Simulation summary

Li3DySb2 (space group P-3m1), Dy vacancy by DFT-HSE06 (remark: further charges may be stable; 4f levels left out) => (1−/0) level relative to the valence band maximum 0.00 eV, (1−/0) level's depth below the conduction band minimum 0.12 eV, (2−/1−) level relative to the valence band maximum 0.02 eV, (2−/1−) level's depth below the conduction band minimum 0.10 eV, (3−/2−) level relative to the valence band maximum 0.04 eV, (3−/2−) level's depth below the conduction band minimum 0.08 eV
wurtzite GaN (space group P63mc), Al on Ga's site next to Mg on Ga's site by DFT-HSE06 => (1−/0) level relative to the valence band maximum 0.13 eV, (1−/0) level's depth below the conduction band minimum 3.07 eV
amorphous Sc2O3, O vacancy, mean over sites by DFT-r2SCAN (remark: the same calculation in HSE06 failed its lab check; a learned potential made the glass) => (1+/2+) level relative to the valence band maximum 3.41 eV, (0/1+) level relative to the valence band maximum 3.56 eV, (1−/0) level relative to the valence band maximum 4.14 eV, (2−/1−) level relative to the valence band maximum 4.25 eV, (0/2+) level relative to the valence band maximum 3.49 eV, (2−/0) level relative to the valence band maximum 4.19 eV
Bi4Se3S3 (space group Pmc21), S vacancy, site 2b at 0.5 0.45 0.27 by r²SCAN+rVV10 with HSE06 band edges (remark: further charges may be stable) => (0/2+) level relative to the valence band maximum 1.33 eV, (0/2+) level's depth below the conduction band minimum 0.35 eV
monoclinic HfO2 (space group P2_1/c, no. 14), Ba-Si pair (Ba_Hf–Si_Hf) by DFT-r2SCAN (remark: the host may rearrange around Ba_Hf–Si_Hf(0)) => (2−/0) level relative to the valence band maximum 1.12 eV
Ag2CdSiSe2S2 (space group C2, no. 5), substitutional P on the Si site by r²SCAN with HSE06 band edges (remark: further charges may be stable) => (1−/1+) level relative to the valence band maximum 1.41 eV, (1−/1+) level's depth below the conduction band minimum 0.31 eV
ecandrewsite (ZnTiO3), substitutional N on the O site by DFT-HSE06 (remark: further charges may be stable) => (1+/3+) level relative to the valence band maximum 1.83 eV, (1+/3+) level's depth below the conduction band minimum 3.05 eV, (1−/1+) level relative to the valence band maximum 1.85 eV, (1−/1+) level's depth below the conduction band minimum 3.03 eV
HgTe (space group P3221), Hg on Te's site by DFT-HSE06 => (2−/0) level relative to the valence band maximum 0.91 eV, (2−/0) level's depth below the conduction band minimum 0.05 eV